First-principles data

1. tetragonal strontium titanium oxide, Br diffusing interstitially, charge state +1: DFT (r2SCAN) (remark: The lowest form's or the saddle's largest moves, in the smaller cell and then in HSE06, add up to over 0.8 Å, so HSE06's value is less sure) three-dimensional migration energy 1.20 eV
2. zinc blende gallium(III) phosphide, Al diffusing interstitially, charge state +3: hybrid DFT (HSE06) three-dimensional migration energy 1.21 eV
3. SiC, N migration by the vacancy mechanism, 3C, on C's site, paired with a vacancy of C, charge +1: RPA+ on HSE06's orbitals (remark: this method missed its lab check) three-dimensional diffusion barrier 4.04 eV
4. bcc niobium metal, diffusion of Nb-site Re via Nb vacancies: DFT (r2SCAN) three-dimensional migration energy 1.92 eV, highest solute-jump saddle-point energy E_sp 1.92 eV, Q (diffusion) 4.57 eV, vacancy formation energy (VFE) 2.82 eV, binding energy of the solute-vacancy pair (positive when bound) 0.18 eV
5. BN (F-43m), O migration by the interstitial mechanism, zinc-blende, charge 0: DFT (r2SCAN) three-dimensional migration energy 2.12 eV
6. garnet Y3Al5O12, Co diffusing interstitially, charge state +3, unpaired electrons: 4: DFT (r2SCAN) three-dimensional migration energy 0.99 eV
7. ordered zinc blende Si0.5Ge0.5, Mn diffusing interstitially, charge state 0, unpaired electrons: 3: hybrid DFT (HSE06) three-dimensional diffusion barrier 0.60 eV
8. ordered zinc blende In0.5Ga0.5As, Al diffusing interstitially, charge state +3: DFT (r2SCAN) energy barrier for diffusion within the (0 0 1) plane 1.18 eV